Calculated properties

Ag2AuBi in P4/mmm | r2SCAN | Bi 6p orbital occupancy per atom: 3.6 | bismuth 6p band centre (filled states only, Fermi level at zero): -3.60 eV
monoclinic Cl4H4LuN in C2/c, no. 15 | r²SCAN+rVV10 | N 2p orbital occupancy per atom: 4.2 | N 2p-band center vs. VBM (occupied states): -7.35 eV | H 1s orbital occupancy per atom: 0.4 | H 1s-band center vs. VBM (occupied states): -7.35 eV | Lu 5d orbital occupancy per atom: 1.3 | Lu 5d-band center vs. VBM (occupied states): -2.00 eV
tetragonal Bi2NTi4 in I4/mmm, no. 139 | r2SCAN | N 2p orbital occupancy per atom: 4.1 | nitrogen 2p band centre (filled states only, Fermi level at zero): -5.63 eV
monoclinic C20H10Cl2N2 in C2/c, no. 15 | r²SCAN+rVV10 | C 2p orbital occupancy per atom: 2.7 | C 2p-band center vs. VBM (occupied states): -4.99 eV | H 1s orbital occupancy per atom: 0.7 | H 1s-band center vs. VBM (occupied states): -5.85 eV | N 2p orbital occupancy per atom: 3.5 | N 2p-band center vs. VBM (occupied states): -3.89 eV
half-Heusler CoSnZr | r2SCAN | Zr 4d orbital occupancy per atom: 3.1 | zirconium 4d band centre (filled states only, Fermi level at zero): -1.84 eV | Co 3d orbital occupancy per atom: 7.8 | cobalt 3d band centre (filled states only, Fermi level at zero): -1.97 eV | Sn 5s orbital occupancy per atom: 1.4 | tin 5s band centre (filled states only, Fermi level at zero): -7.75 eV
monoclinic Ba3CrHf2O9 in C2/m, no. 12 | r²SCAN+U | O 2p orbital occupancy per atom: 5.1 | O 2p-band center vs. VBM (occupied states): -2.20 eV
hexagonal CeGaMg in P-62m, no. 189 | r2SCAN | Ga 4p orbital occupancy per atom: 2.8 | gallium 4p band centre (filled states only, Fermi level at zero): -1.57 eV
cubic Fe4InZr in F-43m, no. 216 | r2SCAN | In 5p orbital occupancy per atom: 2.7 | indium 5p band centre (filled states only, Fermi level at zero): -3.25 eV
triclinic AgCu2F8Ru in P-1, no. 2 | r²SCAN+U | F 2p orbital occupancy per atom: 5.6 | F 2p-band center vs. VBM (occupied states): -5.35 eV
C9H11IO3 in P-1 | r²SCAN+rVV10 | I 5p orbital occupancy per atom: 5.0 | I 5p-band center vs. VBM (occupied states): -1.01 eV
orthorhombic PtRbSe3U in Cmcm, no. 63 | r²SCAN+rVV10 | Rb 4p orbital occupancy per atom: 6.0 | rubidium 4p band centre (filled states only, Fermi level at zero): -11.39 eV | Pt 5d orbital occupancy per atom: 8.8 | platinum 5d band centre (filled states only, Fermi level at zero): -3.06 eV | U 6d orbital occupancy per atom: 2.7 | U 5f orbital occupancy per atom: 2.9
orthorhombic As2O12Zn7 in Imma, no. 74 | r2SCAN | O 2p orbital occupancy per atom: 5.2 | O 2p-band center vs. VBM (occupied states): -3.91 eV
monoclinic Ba9PdPt3 in P2_1/m, no. 11 | r2SCAN | Ba 5p orbital occupancy per atom: 6.0 | barium 5p band centre (filled states only, Fermi level at zero): -14.29 eV | Pd 4d orbital occupancy per atom: 9.7 | palladium 4d band centre (filled states only, Fermi level at zero): -2.39 eV | Pt 5d orbital occupancy per atom: 9.5 | platinum 5d band centre (filled states only, Fermi level at zero): -2.98 eV
orthorhombic Ca2MnO4 in Cmce, no. 64 | r²SCAN+U | Mn 3d orbital occupancy per atom: 4.8 | Mn 3d-band center vs. VBM (occupied states): -3.82 eV | O 2p orbital occupancy per atom: 5.2 | O 2p-band center vs. VBM (occupied states): -1.99 eV
monoclinic Cl4CuSrTl in P2_1/m, no. 11 | r²SCAN+rVV10 | Tl 6s orbital occupancy per atom: 2.0 | Tl 6s-band center vs. VBM (occupied states): -4.60 eV | Tl 6p orbital occupancy per atom: 0.7 | Cu 3d orbital occupancy per atom: 9.8 | Cu 3d-band center vs. VBM (occupied states): -0.68 eV | Cl 3p orbital occupancy per atom: 5.6
Ag5Si2Te7 in C2 | r²SCAN+rVV10 | Ag 4d orbital occupancy per atom: 9.9 | silver 4d band centre (filled states only, Fermi level at zero): -4.01 eV | Si 3p orbital occupancy per atom: 2.5 | Te 5s orbital occupancy per atom: 1.8 | tellurium 5s band centre (filled states only, Fermi level at zero): -11.29 eV | Te 5p orbital occupancy per atom: 4.5